Simulation summary

PET-OMat-S+D3(BJ) (machine-learned potential) predicts that CsLiHgSe2 in I-4m2 has a unit cell volume (Z = 2) of 278.7 Å³.
GGA-PBEsol predicts that Cr3Mo3Si2 in R-3 has a unit cell volume (hexagonal axes) of 616.2 Å³ and a number of atoms in the cell of 48.
PET-MAD-S 1.6 (machine-learned potential) gives CuAu-ordered In0.5Ga0.5Sb a unit cell volume of 127.7 Å³ and a number of atoms in the cell of 4.
r²SCAN predicts that ScTiCu2 in Fm-3m has a unit cell volume (16 atoms) of 251.7 Å³ and a volume per atom of 15.73 Å³.